Calculated properties

compound & symmetry & method & result \\
\hline
orthorhombic CrGeO4 & No. 65 & DFT-r2SCAN & unit-cell volume (Z = 2) 113.3 Å³ \\
Sc3Ru2Ga & P4/mmm & TM & unit-cell volume (Z = 1) 101.9 Å³; volume per atom 16.99 Å³ \\
Fe8Co3Ni & C2/m & HSE12s & unit-cell volume (24 atoms) 300.5 Å³ \\
hexagonal AlN (aluminum nitride) & No. 187 & PET-OMat-S (machine-learned potential) & unit-cell volume (Z = 1) 17.86 Å³; volume per atom 8.929 Å³ \\
orthorhombic Ag5Cl3I2 & No. 71 & DFT-PBEsol & unit-cell volume 457.3 Å³; number of atoms in the cell 20 \\
orthorhombic SSbTeTl & No. 25 & rVV10 & unit-cell volume (Z = 3) 361.2 Å³; volume per atom 30.10 Å³ \\
orthorhombic InN3Sc2 & No. 47 & DFT (LDA) & unit-cell volume (Z = 2) 136.9 Å³ \\
cubic perovskite BaFeO3 & - & DFT-r2SCAN & unit-cell volume 61.14 Å³; number of formula units Z 1; volume per atom 12.23 Å³ \\
monoclinic AuClTe & No. 14 & r2SCAN+rVV10 & unit-cell volume (12 atoms) 322.4 Å³; volume per atom 26.87 Å³ \\
trigonal In3Pd2 & No. 164 & PET-OMat-S (machine-learned potential) & unit-cell volume (Z = 1) 104.1 Å³ \\
cubic CdO (cadmium oxide) & No. 225 & rVV10 & unit-cell volume (Z = 4) 109.3 Å³ \\
orthorhombic BaBiBrCa3Te2 & No. 71 & PET-OMat-S (machine-learned potential) & unit-cell volume (Z = 2) 577.9 Å³ \\
monoclinic BrI3Zr2 & No. 11 & r2SCAN+rVV10 & unit-cell volume 368.9 Å³; number of formula units Z 2 \\
tetragonal NiRhSi2Sr2 & No. 115 & vdW-DF3-opt2 & unit-cell volume 137.2 Å³; number of formula units Z 1; volume per atom 22.87 Å³ \\
tetragonal GeHfO8Si2 & No. 119 & SevenNet-0 (machine-learned potential) & unit-cell volume 248.6 Å³; number of atoms in the cell 24; volume per atom 10.36 Å³ \\
Ga4AlP5 & R3m & DFT-PBEsol & unit-cell volume (hexagonal axes) 605.5 Å³; number of atoms in the cell 30 \\